Calculated properties

PET-OMat-S (machine-learned potential) run on ordered Mo0.5W0.5Cr5 (P-1, no. 2) finished: lowest optical phonon frequency at Γ (imaginary shown as negative) = 148.8 cm^-1
r2SCAN+rVV10 run on stannite Cu2CdGeTe4(001)/tetragonal InGaSb2(001) [zincblende (100)] finished: ideal work of separation (W_sep) = 1.06 J m⁻², shortest interatomic distance across the interface = 2.53 Å, interface dipole potential step ΔV = 0.11 eV